crystal & space group & system & method & remark & result \\
\hline
NbP & I41md & dilute Rh solute & r²SCAN & it replaces Nb & dissolution enthalpy under solute-saturated conditions 1.68 eV; solute misfit volume -3.1 Å³ per solute atom \\
Cu$_4$HfTe$_4$ & #121 & hole carriers & HSE06 with spin–orbit coupling & - & maximum power factor divided by relaxation time at 300 K with a Seebeck coefficient magnitude of at least 100 μV/K 12 ×10¹⁰ W/(m K² s) \\
delafossite palladium cobalt oxide & #166 & - & r²SCAN & - & V/N 10.2 A^3/atom \\
ordered Mg$_{1.5}$Zn$_{0.5}$Ga & #65 & - & r²SCAN & - & incompressibility 56 GPa \\
o-hafnium dioxide & #29 & Ta incorporated on the Hf sublattice neighboring La incorporated on the Hf sublattice (TaHf–LaHf) & HSE06 & - & charge-state transition level (0/+) referenced to the VBM 0.59 eV; charge-state transition level (0/+) under the CBM 5.50 eV; charge-state transition level (-/0) referenced to the VBM 4.80 eV; charge-state transition level (-/0) under the CBM 1.29 eV; charge-state transition level (3-/-) referenced to the VBM 5.26 eV; charge-state transition level (3-/-) under the CBM 0.82 eV \\
hcp Pr & P63/mmc & - & r²SCAN & - & NN Pr–Pr separation 3.74 Å \\
TiNb2Si2 & P4/mbm & - & PBEsol+DMFT & - & maximum dynamically screened moment of a d shell in the paramagnetic state 0.080 μ_B; largest unscreened (instantaneous) d-shell local moment 1.718 μ_B; quasiparticle mass enhancement 1.115 \\
amorphous B42H23Si23N12 at 1.703 g/cm³ & - & - & r²SCAN+rVV10 & a learned potential made the glass & pressure (p) -1.5 GPa \\
KBaLaBr$_6$ & #163 & - & HSE06 & - & theoretical minimum direct energy gap 5.66 eV; theoretical E$_g$^SOC 5.47 eV; theoretical min. direct gap (incl. SOC) 5.55 eV \\
Ti3GeN2 & P63/mmc & - & GGA-PBEsol & - & modulus of elasticity in shear 126.8 GPa; Young's modulus 317 GPa \\
NdEr$_3$S$_6$ & #11 & N incorporated on the S sublattice (NS), crystallographic site 2e, x/a = 0.39, y/b = 0.25, z/c = 0.56 & r²SCAN with HSE06 band edges & further charges may be stable & no. of unpaired e⁻ (charge 0) 1; no. of unpaired e⁻ (charge -1) 0.00 \\
Rh$_2$PdZn$_3$ & #123 & P = 12 GPa & PET-OMAD-S (machine-learned potential) & - & minimum optical phonon frequency ω$_{min}$ at the Γ point (imaginary modes negative) 119.7 cm-1 \\
SnTaO$_3$ & #5 & O monovacancy (VO), 4c position, (x, y, z) = (0.05, 0.33, 0.33), growth chemical potentials minimizing the defect's E$_{form}$ & r²SCAN with HSE06 band edges & - & formation energy ΔE$_f$ with the Fermi level at the center of the bandgap 0.24 eV \\
V$_3$O$_2$F$_6$ & #2 & - & r²SCAN+U shifted to the HSE06 gap & - & theoretical absorption threshold measured from the band-gap energy 0.10 eV; direct absorption edge (α = 10 μm⁻¹) 2.39 eV; α$_{dir}$(589 nm) 0.00 per μm; η$_{max}$ of an ideal 0.5 μm thick solar cell (direct transitions only) 16.3 % \\
γ-palladium dichloride & - & isolated sheet, thickness 1 layer & r²SCAN+rVV10 & - & cleavage energy 0.28 J/m2 \\
LaVI$_5$O$_{16}$ & #14 & - & MS2 & - & theoretical bandgap 1.84 eV \\